Crystal; Symmetry; Theory; E_f [eV per atom]; measured
B1 NaF; -; HSE06; -2.82; formation enthalpy -136 kcal/mol, or -2.949 eV/atom (from solid metal and gaseous halogen)
BaRhGa₆; P4/mmm, #123; r2SCAN; -0.50; -